[DFT (r2SCAN)] hexagonal Zr3Ir2Au3 (space group No. 189): energy above hull = 6 meV/atom, cohesive energy = 5.96 eV/atom, states at Fermi level = 0.51 per eV per atom, unenhanced Sommerfeld coefficient = 9.60 mJ/(mol K²), density = 13.92 g/cm³, formation energy with spin-orbit coupling = -0.765 eV/atom